First-principles data

monoclinic Li2Cu2TeO6 in C2/m, No. 12; DFT (r2SCAN); gap slope with pressure: 6.2 meV/GPa; calculated gap slope with log volume: -0.43 eV; calculated least direct gap slope with log volume: -0.27 eV; log moment slope with log volume: -0.01; hydrostatic bulk modulus: 69.7 GPa
GeTe in Pnma; HSE06 + SOC; undoped carriers of each sign (300 K): 1.2e+15 per cm³; undoped carriers of each sign (600 K): 3.6e+17 per cm³; undoped carriers of each sign (900 K): 3.3e+18 per cm³
TmCuW2O8 in P2/c, at 300 K; DFT (r2SCAN); cubic forces at classical thermal displacements percent of harmonic: 16; four phonon percent of heat carrying phonons scattering: 11; tunnelling percent of conductivity: 26
HfPd9In2 in P4/mmm; DFT (r2SCAN); states at the Fermi level per eV per atom of its element (Hf 5d): 0.31; states at the Fermi level per eV per atom of its element (Pd 4d): 0.42; states at the Fermi level per eV per atom of its element (In 5s): 0.13; states at the Fermi level per eV per atom of its element (In 5p): 0.13
monoclinic MgAu2F8 in P21/c, No. 14; DFT (r2SCAN); mean Bader basin volume (Mg): 4.6 Å³; mean Bader basin volume (Au): 17.4 Å³; mean Bader basin volume (F): 14.2 Å³
LiC2O2 in C2/m, C vacancy, site 4i at 0.36 0 0.33, in the growth that favours it most; r²SCAN with HSE06 band edges (remark: further charges may be stable); formation energy with Fermi level at valence band top (charge +1): 0.15 eV; formation energy with Fermi level at valence band top (charge 0): 0.92 eV; formation energy with Fermi level at valence band top (charge -1): 3.76 eV; formation energy with Fermi level at valence band top (charge -2): 7.56 eV
tetragonal CdZnGe2As4 in I-4, No. 82; DFT (r2SCAN) (remark: signs depend on the cell's orientation); piezoelectric strain coefficient (d14): -0.7 pC/N; piezoelectric strain coefficient (d15): -0.1 pC/N; piezoelectric strain coefficient (d31): -0.2 pC/N; piezoelectric strain coefficient (d36): -4.4 pC/N
trigonal Ti3SeBr7 in P3, No. 143; r²SCAN+U+rVV10; layer strain when freed: 0.0 %; layer spacing in the crystal: 6.20 Å; shortest contact between layers: 3.79 Å
WCo3 in P-6m2, dilute Mn solute; DFT (r2SCAN) (remark: it replaces W; Another defect let the crystal relax to a form that is 4 meV per atom lower, so the crystal may be unstable, though in a metal so small a gain may come from the sampling of k-points); heat of solution at saturation: -0.45 eV; change of volume: -4.3 Å³ per solute atom; solute moment: 2.8 μB
trigonal Ca5Ta4O15 in P321, No. 150; DFT (r2SCAN); electronic permittivity by r2SCAN: 4.26
orthorhombic TaIrSi in Pnma, No. 62, Cd-for-Ta substitution (Cd_Ta), 1 out of 8; DFT-LDA; density of states within about 0.4 eV of the Fermi level: 0.397 states/eV per atom
orthorhombic PdPtGe2 in Pmc21, No. 26; DFT (r2SCAN); permittivity at 633 nm (ε1): 5.1; permittivity at 633 nm (ε2): 22